First-principles data

Task: estimate the r2SCAN result for the (01-12) surface of zinc fluorozirconate in R-3, No. 148.
Answer: VBM depth below vacuum 9.9 eV

Task: estimate the r2SCAN result for the (110) surface of Rb2Cd2SSe2 in C2/m (8.1 Å film).
Answer: VBM depth below vacuum 4.4 eV